According to r2SCAN+rVV10, Li₄MnGaAs₃ (Pmmn, no. 59) has a cell volume of 317.9 Å³, a number of formula units Z of 2 and a volume per atom of 17.66 Å³. According to DFT-PBEsol, rhombohedral Sb (R3̄m, no. 166) has a cell volume (hexagonal axes) of 178.4 Å³, a number of atoms in the cell of 6 and a volume per atom of 29.73 Å³. According to DFT (r2SCAN), In₅GaAs₃Sb₃ (P3m1, no. 156) has a cell volume of 370.2 Å³ and a number of atoms in the cell of 12. According to r2SCAN+rVV10, GeSCl2 (Pnna) has a cell volume of 429.0 Å³ and a number of atoms in the cell of 16. At the DFT-PBEsol level, Ti₂Nb₃ (I4/mmm, no. 139) shows a cell volume of 169.7 Å³ and a number of formula units Z of 2. According to DFT-PBEsol, Fe8Co4Si3Ge (P-43m) has a cell volume of 171.6 Å³ and a number of formula units Z of 1. At the DFT (r2SCAN) level, LiSc₂In (Fm3̄m, no. 225) shows a cell volume of 345.8 Å³, a number of formula units Z of 4 and a volume per atom of 21.61 Å³. According to rVV10, WMo₂S₃Se₃ (Cm, no. 8) has a cell volume of 360.1 Å³ and a number of atoms in the cell of 18.